crystal & space group & functional & calculated least direct gap by G0W0 with spin-orbit coupling [eV] & calculated excess of the least direct gap over the band gap by G0W0 with spin-orbit coupling [eV] \\
\hline
Si$_2$BAsO$_8$ & #81 & G0W0@r2SCAN (with r2SCAN's spin-orbit coupling added) & 7.75 & 0.00 \\
SrScO(BO$_3$) & #62 & G0W0@r2SCAN (with r2SCAN's spin-orbit coupling added) & 7.18 & 0.00 \\
Ga$_4$GeSb$_2$Te & #121 & G0W0@r2SCAN (with r2SCAN's spin-orbit coupling added) & 0.72 & 0.00 \\
BiInSe$_3$ & #160 & G0W0@r2SCAN (with r2SCAN's spin-orbit coupling added) & 0.81 & 0.06 \\
Na$_2$W$_4$O$_{13}$ & #2 & G0W0@r2SCAN (with r2SCAN's spin-orbit coupling added) & 4.86 & 0.02 \\
Zn$_2$SiTe$_4$ & #121 & G0W0@r2SCAN (with r2SCAN's spin-orbit coupling added) & 2.61 & 0.53 \\